Q: What does PBEsol on HSE06 bands + spin-orbit coupling give for ordered Sc0.5Ga0.25Al0.25N [C2/m] (under 8 GPa)?
A: The direction-averaged μ_e at 300 K is 409.4 cm²/(V s) and the p-type carrier mobility at 300 K (orientational average) is 203.0 cm²/(V s).

In experiments on unstrained ZnS (cubic, F-43m), the hole mobility is 0.001 m²/(V s) (298 K). In experiments on unstrained ZnS (sphalerite, F-43m), the electron mobility is 180 cm²/(V s) (298 K).
Task: estimate the PBEsol on HSE06 bands + spin-orbit coupling result for zincblende zinc(II) sulfide [F-43m] ((111) biaxial strain, ε = +0.5%).
Answer: direction-averaged μ_e at 300 K 433.0 cm²/(V s), electron mobility (strain-plane average, 300 K) 436.0 cm²/(V s), 300 K electron mobility, perpendicular to the plane of strain 426.9 cm²/(V s), p-type carrier mobility at 300 K (orientational average) 47.46 cm²/(V s), average μ_h in the strain plane at 300 K 32.01 cm²/(V s) and mobility of holes along the normal to the strained plane at T = 300 K 78.38 cm²/(V s)